DFT results

PtNi$_{2}$Ta$_{2}$ (P4/mbm, #127) was studied in r2SCAN meta-GGA (remark: metallic, and in good metals electrons carry most of the heat), where its bulk/shear modulus ratio equals 2.18, its longitudinal wave velocity equals 5.14 km s⁻¹, its speed of sound (transverse waves) equals 2.74 km s⁻¹, its Debye-averaged speed of sound equals 3.06 km s⁻¹, its Debye temperature equals 376 K and its minimum phonon thermal conductivity equals 1.0 W/(m·K).
Y$_{15}$LaO$_{24}$ (C2, #5) was studied in r2SCAN meta-GGA, where its bulk/shear modulus ratio equals 2.30, its longitudinal wave velocity equals 6.74 km s⁻¹, its speed of sound (transverse waves) equals 3.54 km s⁻¹, its Debye-averaged speed of sound equals 3.95 km s⁻¹, its Debye temperature equals 476 K and its minimum phonon thermal conductivity equals 1.3 W/(m·K).
Within r2SCAN meta-GGA, Sn-119 Mossbauer data on SnZnBa$_{2}$ (Fm$\bar{3}$m, #225) is found to have a chemical isomer shift of tin relative to SnO$_{2}$ or CaSnO$_{3}$ of 2.05 mm/s and a quadrupolar splitting for Sn of 0.00 mm/s.
Within r2SCAN meta-GGA, Pb$_{2}$Ra (P$\bar{3}$m1, #164) is found to have a density ρ of 8.76 g/cc, a ΔE vs. competing phases of -35 meV/atom, an energy of cohesion of 2.94 eV/atom and a total DOS at the Fermi energy of 0.03 per eV per atom.
A Ru-on-Si substitution in sinoite (disilicon dinitride oxide) (Ru doping level: 25%) was studied in HSE06 hybrid DFT, where its calculated maximum gap around the Fermi energy equals 2.359 eV and its calculated HOMO-LUMO energy gap ΔE$_{HL}$ equals 2.359 eV.
Within r2SCAN meta-GGA, a (001)-oriented surface of Zr$_{2}$Sc$_{2}$O$_{7}$ (C2/m, #12) (terminated by half a layer of Sc over 2 O) is found to have a surface formation energy of 0.9 J m-2.
A Li-on-Sr substitution in MgSr$_{2}$H$_{6}$ (P$\bar{3}$m1, #164) was studied in HSE06 hybrid DFT, where its (1+/1−) charge transition level above the VBM equals 1.38 eV and its (1+/1−) charge transition level below the CBM equals 2.34 eV.
Within r2SCAN meta-GGA, a (010)-oriented surface of CaSr$_{2}$TeO$_{6}$ (P2$_{1}$/c, #14) (terminated by O over O and SrO) is found to have a surface formation energy of 1.3 J m-2.
Within r²SCAN+rVV10, C32H16GeI4N8 (P-1) is found to have a minimum C–H interatomic distance of 1.08 angstrom, a minimum C–N interatomic distance of 1.31 angstrom, a C–C nearest-neighbor distance of 1.39 angstrom, a minimum Ge–N interatomic distance of 1.95 angstrom, a minimum Ge–I interatomic distance of 2.76 angstrom and an I–I nearest-neighbor distance of 2.80 angstrom.
Within r²SCAN+rVV10, TiCo$_{3}$S$_{5}$ (P$\bar{6}$m2, #187) is found to have a density ρ of 4.14 g/cc, a ΔE vs. competing phases of 194 meV/atom, an energy of cohesion of 4.59 eV/atom and a total DOS at the Fermi energy of 0.41 per eV per atom.
Within r²SCAN+rVV10 with HSE06 band edges, a Cr$_{3}$C(011) (Pnma) contact to Ba$_{4}$As$_{2}$O(001) (I4/mmm) (remark: this method failed a lab check: a barrier's change between two metals on one substrate) is found to have an n-SBH of -0.0664 eV and a p-SBH of 1.20 eV.
CrPd5Cu2 (I4/mmm) was studied in r2SCAN meta-GGA (remark: not the ground state), where its density ρ equals 10.55 g/cc, its ⟨d$_{NN}$⟩ equals 2.648 angstrom, its a equals 3.904 angstrom, its unit-cell parameter c equals 14.69 angstrom and its ⟨d$_{NN}$⟩ (Pd site, 12-fold coordination) equals 2.716 angstrom.
The (010) surface of ZrSe3 (Cmcm) (ending in 2 Se over Zr) was studied in r²SCAN+rVV10, where its work of cleavage equals 18.7 meV/Å² and its isotropic surface stress f (tensile positive) equals 0.0 N/m.
The (100) surface of PrCuSb2 (P4/nmm) (ending in PrCuSb2 over PrCuSb2) was studied in r2SCAN meta-GGA, where its isotropic surface stress f (tensile positive) equals 0.6 N/m.
Within r2SCAN meta-GGA, Ni$_{7}$AsP$_{2}$ (I4/mmm, #139) is found to have an ε$_{2}$ at 0.5 eV excluding the intraband (Drude) term of 65, an ε$_{2}$ at 0.75 eV excluding the intraband (Drude) term of 66, an ε$_{2}$ at 1 eV excluding the intraband (Drude) term of 29, an ε$_{2}$ at 1.25 eV excluding the intraband (Drude) term of 32, an ε$_{2}$ at 1.5 eV excluding the intraband (Drude) term of 24 and an ε$_{2}$ at 2 eV excluding the intraband (Drude) term of 16.
Free holes in ordered Hg$_{0.2}$Cd$_{0.8}$O (C2/m, #12) was studied in r²SCAN + SOC (remark: The undoped crystal's own electrons and holes change the coefficient by 10 μV/K or more up to 10²¹ per cm³ at 300 K, up to 10²¹ at 600 K and up to 10²¹ at 900 K, and the second set's often at heavier doping and lower temperature too. Those values hang on the overlap, and on giving electrons and holes the same relaxation time. r2SCAN can close a real gap), where its S (900 K, doping 1e+18 cm⁻³) equals 18 uV/K, its S (900 K, doping 1e+19 cm⁻³) equals 20 uV/K, its S (900 K, doping 1e+20 cm⁻³) equals 37 uV/K and its S (900 K, doping 1e+21 cm⁻³) equals 118 uV/K.
Within r²SCAN+rVV10, a-SiCaO$_{x}$N$_{y}$ (Si:Ca = 75:25, O:N = 49:51) (remark: a learned potential made the glass) is found to have an isochoric specific heat capacity from harmonic phonons at 100 K of 0.234 kJ/(kg K), an isochoric specific heat capacity from harmonic phonons at 150 K of 0.383 kJ/(kg K), an isochoric specific heat capacity from harmonic phonons at 200 K of 0.510 kJ/(kg K), an isochoric specific heat capacity from harmonic phonons at 250 K of 0.617 kJ/(kg K), an isochoric specific heat capacity from harmonic phonons at 300 K of 0.705 kJ/(kg K) and an isochoric specific heat capacity from harmonic phonons at 400 K of 0.836 kJ/(kg K).
Within r²SCAN + SOC, n-type carriers in KAs$_{4}$O$_{6}$I (P6/mmm, #191) is found to have a (PF/τ)_max (300 K, abs(S) ≥ 100 μV/K) of 9.8 ×10¹⁰ W/(m K² s).
Within r2SCAN meta-GGA, Sr3Ga2NbO9 (P-3m1) is found to have a formation energy per atom of -2.7 eV/atom.
Within r2SCAN meta-GGA, V$_{2}$CuS$_{4}$ (F$\bar{4}$3m, #216) is found to have a minimum Cu–S interatomic distance of 2.19 angstrom and a minimum V–S interatomic distance of 2.36 angstrom.
Within r2SCAN meta-GGA, Al$_{8}$Ag$_{4}$Ca (I4/mmm, #139) is found to have a zz component of the Ca electric-field-gradient tensor in its principal axis system of 0.11 ×10²¹ V/m², a η$_{Q}$(Ca) of 0.00, a magnitude of the Ca quadrupole coupling constant of 0.104 MHz, a maximum calcium nuclear quadrupole resonance (NQR) frequency of 0.022 MHz, a zz component of the Ag electric-field-gradient tensor in its principal axis system of -1.44 ×10²¹ V/m² and a η$_{Q}$(Ag) of 0.80.
Within WC, a neutral vacancy on the Hf sublattice in TaTiHf$_{2}$N (P4/mmm, #123) (simulation box of 40 atoms) is found to have a near-Fermi-level density of states (DOS, window half-width ≈ 0.4 eV) of 0.820 states/eV per atom.
Within r2SCAN meta-GGA, a (110)-oriented surface of TaCrGaO$_{6}$ (P4$_{2}$nm, #102) (terminated by 3 O over Ga$_{2}$Cr$_{2}$Ta$_{2}$O$_{6}$) is found to have an isotropic surface stress f (tensile positive) of 1.3 N/m.
Pm-3m YMg(100) on Pa-3 RuS2(100) was studied in r²SCAN+rVV10 (remark: this method failed a lab check: work of separation), where its separation work equals 4.59 J m-2.